Calculated properties

- Sc3Ir2Si4 (C2/m): DFT-r2SCAN energy above hull 47 meV/atom, cohesive energy 5.99 eV/atom, states at Fermi level 0.46 per eV per atom, unenhanced Sommerfeld coefficient 9.90 mJ/(mol K²), density 7.07 g/cm³, formation energy with spin-orbit coupling -0.978 eV/atom
- CoPrSi (P4/nmm, no. 129): PBEsol+DMFT electronic heat capacity coefficient γ 8.802 mJ/(mol K²)
- K2NbO6Sn (Fm-3m, no. 225): DFT-PBEsol lowest optical phonon at the zone centre (negative if imaginary) 152.9 cm⁻¹, mean linear thermal expansion coefficient at 300 K 6.316 10⁻⁶/K, mean Grüneisen parameter at 300 K 1.122, heat capacity at constant pressure at 300 K 211.4 J/(mol K), entropy at 298.15 K 226.9 J/(mol K)
- AuLaRh (P21/c, no. 14): DFT-r2SCAN energy above hull 63 meV/atom, cohesive energy 5.01 eV/atom, states at Fermi level 0.40 per eV per atom, unenhanced Sommerfeld coefficient 2.82 mJ/(mol K²), density 11.06 g/cm³, formation energy with spin-orbit coupling -0.747 eV/atom